{"formula": "NiRu", "sg": "Pm-3m, No. 221", "case": "in the unit cell of NiMn", "xc": "GGA-PBEsol", "magnetization M [μB/atom]": 0.0}
{"formula": "BaLaFeNbO6", "sg": "I-4, No. 82", "xc": "WC", "magnetization M [μB/atom]": 0.4}